Simulation summary

With r²SCAN, we obtain for B4NiNp (I4/mmm) a unit cell volume of 486.7 Å³ and a number of atoms in the cell of 48. With r²SCAN, we obtain for CuAlSi<sub>2</sub>O<sub>6</sub> (C2/c, #15) a unit cell volume of 398.8 Å³, a number of formula units Z of 4 and a volume per atom of 9.970 Å³. With r²SCAN+D3(BJ), we obtain for In<sub>3</sub>Ga<sub>3</sub>Se<sub>2</sub>STe<sub>3</sub> (P1, #1) a unit cell volume of 346.9 Å³ and a number of atoms in the cell of 12. Calculations on 1T-TaSe<sub>2</sub> with r²SCAN+D3(BJ) yield a unit cell volume of 65.94 Å³, a number of atoms in the cell of 3 and a volume per atom of 21.98 Å³. With HSE, we obtain for Y<sub>2</sub>Pt<sub>2</sub>Ag (Immm, #71) a unit cell volume of 213.2 Å³ and a number of formula units Z of 2. Calculations on W<sub>2</sub>Ta (Cmcm, #63) with GGA-PBEsol yield a unit cell volume (Z = 4) of 194.8 Å³. With r²SCAN, we obtain for TiFeSb (F-43m) a unit cell volume (Z = 4) of 216.1 Å³ and a volume per atom of 18.01 Å³. Calculations on TaAsSe (Immm) with vdW-DF-cx yield a unit cell volume of 227.6 Å³ and a number of formula units Z of 4. With GGA-PBEsol, we obtain for Ba2FeLi (R3m) (remark: not the ground state) a unit cell volume (hexagonal axes, Z = 3) of 432.3 Å³. With HSE, we obtain for LiLaS<sub>2</sub> (I-4m2, #119) a unit cell volume (Z = 4) of 351.2 Å³ and a volume per atom of 21.95 Å³. Calculations on AgSnGe<sub>2</sub>Te<sub>4</sub> (P2/m, #10) with r²SCAN yield a unit cell volume (8 atoms) of 217.4 Å³ and a volume per atom of 27.18 Å³. With LDA, we obtain for TaTe<sub>2</sub> (P-6m2, #187) a unit cell volume of 302.6 Å³ and a number of atoms in the cell of 12. With PET-MAD-S 1.6 (machine-learned potential), we obtain for W<sub>2</sub>MoGeSi<sub>5</sub> (Cm, #8) a unit cell volume (Z = 2) of 244.7 Å³ and a volume per atom of 13.59 Å³. Calculations on BaSrHfSe<sub>4</sub> (Pm, #6) with MACE-MPA-0+D3(BJ) (machine-learned potential) yield a unit cell volume of 438.0 Å³, a number of formula units Z of 2 and a volume per atom of 31.28 Å³. With PET-OMAD-S (machine-learned potential), we obtain for Cu<sub>2</sub>SnSiP<sub>4</sub> (Fmm2, #42) a unit cell volume of 608.8 Å³ and a number of atoms in the cell of 32. With rev-vdW-DF2, we obtain for AgH<sub>4</sub>WNTe<sub>4</sub> (I-4, #82) a unit cell volume (22 atoms) of 471.9 Å³. Calculations on Mn<sub>5</sub>Ge<sub>3</sub> (P6<sub>3</sub>/mcm, #193) with r²SCAN yield a unit cell volume (16 atoms) of 224.6 Å³. With r²SCAN, we obtain for TaRhCoPt (Pmmm) a unit cell volume of 56.52 Å³ and a number of atoms in the cell of 4. With r²SCAN, we obtain for PdCu<sub>2</sub>Sn (P-6m2, #187) a unit cell volume (Z = 1) of 66.96 Å³. With GGA-PBEsol, we obtain for SnGe (F-43m, #216) a unit cell volume of 228.4 Å³ and a number of formula units Z of 4. Calculations on LaFe<sub>2</sub>Ge<sub>2</sub> (I4/mmm, #139) with r²SCAN yield a unit cell volume of 171.7 Å³, a number of atoms in the cell of 10 and a volume per atom of 17.17 Å³. With GGA-PBEsol, we obtain for MgInZr8Ag2 (I4/mmm) (remark: doubtful: it relaxed to a cell whose proportions differ from the given one's by over 8%) a unit cell volume (24 atoms) of 505.9 Å³. Calculations on Rh<sub>3</sub>CuZn<sub>4</sub> (I4/mmm, #139) with r²SCAN yield a unit cell volume (Z = 2) of 209.4 Å³. With r²SCAN, we obtain for In<sub>3</sub>P<sub>6</sub>N<sub>13</sub> (R3m, #160) a unit cell volume (hexagonal axes) of 842.2 Å³ and a number of atoms in the cell of 66.